Crystal	Space group	Theory	Result
ScCoRu2C	P4/mmm	r2SCAN	interband part of Im ε(ω) at a photon energy of 0.5 eV 34; interband part of Im ε(ω) at a photon energy of 0.75 eV 27; interband part of Im ε(ω) at a photon energy of 1 eV 25; interband part of Im ε(ω) at a photon energy of 1.25 eV 21; interband part of Im ε(ω) at a photon energy of 1.5 eV 20; interband part of Im ε(ω) at a photon energy of 2 eV 23
FeNi9Sn2	P4/mmm, no. 123	r2SCAN	magnitude of m_s(Fe) with SOC 3.23 Bohr magnetons; spin contribution to the total magnetic moment with SOC 6.15 μB per formula unit